Simulation summary

FrFeF₆ in R3̄, No. 148 by r2SCAN+U => unit cell volume (hexagonal axes, Z = 3) 418.8 Å³
1T-HfS₂ by PBE+D3(BJ) => unit cell volume (3 atoms) 64.94 Å³
TaNb₂Be₂ in P4/mbm, No. 127 by r2SCAN => conventional cell volume (10 atoms) 142.2 Å³
CaPd2P2 in I4/mmm by r2SCAN => cell volume V (Z = 2) 166.6 Å³